Computed values

Q: What does DFT-r2SCAN give for trigonal Sc<sub>4</sub>In<sub>2</sub>CN [#164]?
A: The unit cell volume is 142.6 Å³ and the number of atoms in the cell is 8.

Q: What does PBE0 give for alpha-Ta<sub>5</sub>Si<sub>3</sub> [#140]?
A: The unit cell volume (Z = 4) is 503.7 Å³.

Task: estimate the DFT-r2SCAN result for monoclinic Na<sub>2</sub>CuFe<sub>3</sub>O<sub>8</sub> [#6].
Answer: unit cell volume 159.3 Å³, number of atoms in the cell 14 and volume per atom 11.38 Å³

Task: estimate the DFT (LDA) result for BSe [Fmm2].
Answer: unit cell volume (16 atoms) 256.0 Å³ and volume per atom 16.00 Å³

Q: What does DFT-r2SCAN give for orthorhombic Cs<sub>2</sub>S<sub>2</sub> [#71]?
A: The unit cell volume is 344.5 Å³, the number of formula units Z is 2 and the volume per atom is 43.06 Å³.

Task: estimate the MACE-MPA-0 (machine-learned potential) result for monoclinic Ga<sub>2</sub>AlPAs<sub>2</sub> [#5].
Answer: unit cell volume 542.0 Å³, number of atoms in the cell 24 and volume per atom 22.58 Å³

Q: What does DFT-r2SCAN give for monoclinic Li<sub>2</sub>RhO<sub>3</sub> [#12]?
A: The unit cell volume is 212.4 Å³ and the number of formula units Z is 4.

Q: What does DFT-PBEsol give for tetragonal Y<sub>2</sub>Pd<sub>5</sub>Si<sub>2</sub> [#123]?
A: The unit cell volume (Z = 1) is 149.9 Å³.

Q: What does DFT-r2SCAN give for Na6Si3OS8 [P21/c]?
A: The unit cell volume (72 atoms) is 1583 Å³.

Task: estimate the r2SCAN+SOC result for monoclinic PbGe<sub>2</sub>Si<sub>5</sub> [#8].
Answer: unit cell volume (Z = 2) 363.7 Å³

Task: estimate the SevenNet-l3i5 (machine-learned potential) result for Cr2O [P-3m1] (remark: not the ground state).
Answer: unit cell volume 44.44 Å³ and number of formula units Z 1

Task: estimate the DFT-PBE result for KAu3S2 [C2/m].
Answer: unit cell volume (Z = 4) 678.0 Å³

Q: What does r2SCAN+rVV10 give for RbTaO3 [Pm-3m]?
A: The unit cell volume (5 atoms) is 65.10 Å³ and the volume per atom is 13.02 Å³.

Task: estimate the r2SCAN+rVV10 result for triclinic AgTaTe<sub>4</sub> [#2].
Answer: unit cell volume (Z = 2) 317.8 Å³ and volume per atom 26.48 Å³

Q: What does DFT-HSE06 give for NbTiN [P4/nmm]?
A: The unit cell volume (6 atoms) is 76.79 Å³.

Q: What does DFT-PBEsol give for Be2Ge2P3Sb [C2]?
A: The unit cell volume (16 atoms) is 303.4 Å³ and the volume per atom is 18.96 Å³.